Computed values

Within r2SCAN+rVV10, the (101) surface of Ag2PdF4 (space group I4/mmm) is found to have a surface semilocal electron affinity of 4.51 eV and a surface semilocal ionisation energy of 6.40 eV.
The (100) surface of CaMo2O4 (space group I-4m2) was studied in r²SCAN, where its surface semilocal electron affinity equals 4.79 eV and its surface semilocal ionisation energy equals 5.44 eV.
A (100) slab of Hg2InGa2AlS8 (space group P2) was studied in r2SCAN+rVV10 (remark: about 0.7 eV less on a face of like energy), where its surface semilocal electron affinity equals 4.91 eV and its surface semilocal ionisation energy equals 7.09 eV.
Within r²SCAN, a (100) slab of double perovskite Ba2ScTaO6 (space group Fm-3m) (remark: from the mean of two faces 2.4 eV apart) is found to have a surface semilocal electron affinity of 1.42 eV and a surface semilocal ionisation energy of 5.05 eV.
Within r2SCAN+rVV10, the (110) surface of CaC2 (space group I4/mmm) is found to have a surface semilocal electron affinity of 3.62 eV and a surface semilocal ionisation energy of 5.17 eV.
The (33-1) surface of MgBe2Se3 (space group Cc) was studied in r²SCAN, where its surface semilocal electron affinity equals 3.09 eV and its surface semilocal ionisation energy equals 6.24 eV.
Within r2SCAN+rVV10, a (001) slab of melilite-type Ba2MgGe2O7 (remark: about 3.0 eV more on a face of like energy) is found to have a surface semilocal electron affinity of -0.68 eV and a surface semilocal ionisation energy of 3.65 eV.
A (010) slab of GaBr (space group Cmcm) was studied in r2SCAN+rVV10, where its surface semilocal electron affinity equals 3.50 eV and its surface semilocal ionisation energy equals 5.12 eV.